Computed values

Task: estimate the r2SCAN meta-GGA result for triclinic Na$_3$Ge$_3$TaSi$_2$O$_{14}$ (P1).
Answer: net magnetization 0.0 μB/atom

Task: estimate the r2SCAN meta-GGA result for tetragonal CrGe$_2$ (I4/mcm).
Answer: net magnetization 0.0 μB/atom

Task: estimate the HSE06 hybrid DFT result for monoclinic samarium disulfide (SmS$_2$) (P2$_1$/c).
Answer: net magnetization 1.7 μB/atom

Task: estimate the r2SCAN meta-GGA result for trigonal NiRh$_4$Pt$_7$ (P$\bar{3}$m1).
Answer: net magnetization 0.4 μB/atom

Q: What does r2SCAN meta-GGA give for LiYSiO4 (P21/c)?
A: The net magnetization is 0.0 μB/atom.

Q: What does r²SCAN+rVV10 give for monoclinic Si$_2$CO$_6$ (P2$_1$/c)?
A: The net magnetization is 0.0 μB/atom.

Q: What does r²SCAN+U give for monoclinic Cs$_2$Cu$_3$CoF$_{12}$ (C2/m)?
A: The net magnetization is 0.1 μB/atom.

Q: What does r²SCAN+rVV10 give for orthorhombic Ba$_2$MnGaS$_5$ (Cmc2$_1$)?
A: The net magnetization is 0.0 μB/atom.

Q: What does r2SCAN meta-GGA give for orthorhombic TaNi$_3$Pd$_2$ (Cmmm)?
A: The net magnetization is 0.0 μB/atom.

Q: What does r2SCAN meta-GGA give for Li2MgHgF8 (Cmmm)?
A: The net magnetization is 0.0 μB/atom.

Q: What does r2SCAN meta-GGA give for Lu3SeS2 (P-3m1)?
A: The net magnetization is 0.0 μB/atom.

Task: estimate the r²SCAN+rVV10 result for Hf$_3$AlC$_2$ MAX phase.
Answer: net magnetization 0.0 μB/atom

Task: estimate the LMBJ result for RuAgF6 (P-31c) (at 20 GPa).
Answer: net magnetization 0.4 μB/atom

Task: estimate the r²SCAN+rVV10 result for GdBr₂Cl (C2/m).
Answer: net magnetization 0.0 μB/atom

Q: What does r2SCAN meta-GGA give for trigonal Mg$_3$Ga$_2$Al$_2$B$_8$ (P$\bar{3}$m1)?
A: The net magnetization is 0.0 μB/atom.

Task: estimate the r2SCAN meta-GGA result for hexagonal LaPt$_2$ (P6/mmm).
Answer: net magnetization 0.1 μB/atom

Task: estimate the r2SCAN meta-GGA result for monoclinic Ba$_2$Sc$_3$Sn$_4$ (P2$_1$/c).
Answer: net magnetization 0.1 μB/atom

Q: What does r2SCAN meta-GGA give for rhombohedral magnesium telluride (MgTe) (R$\bar{3}$m)?
A: The net magnetization is 0.0 μB/atom.

Task: estimate the r2SCAN meta-GGA result for EuPt4In (F-43m).
Answer: net magnetization 1.1 μB/atom

Task: estimate the r2SCAN meta-GGA result for orthorhombic V$_3$Ir$_5$ (Amm2).
Answer: net magnetization 0.0 μB/atom

Q: What does optB88-vdW give for CuCd(SeO3)2 (P21/c) (remark: in its own antiferromagnetic order)?
A: The net magnetization is 0.0 μB/atom.

Q: What does r2SCAN meta-GGA give for tetragonal Hf$_4$CrCN$_4$ (I4mm)?
A: The net magnetization is 0.3 μB/atom.

Q: What does r2SCAN meta-GGA give for monoclinic Zr$_2$Mn$_5$Sn$_3$ (Cm) (remark: the magnetic order is undecided)?
A: The net magnetization is 0.0 μB/atom.

Q: What does r2SCAN meta-GGA give for tetragonal Mn$_2$C (I4/mcm)?
A: The net magnetization is 1.7 μB/atom.